h-BN, N-on-B antisite defect complexed with a N-on-B antisite defect by hybrid DFT (HSE06) (remark: the host may rearrange around N_B–N_B(-1)) -> μ<sub>spin</sub>(q = -1) 1 μB
Zn<sub>2</sub>Rh<sub>2</sub>Si (P4/mbm, no. 127) by DFT (r2SCAN) -> volume 14.5 Å³/atom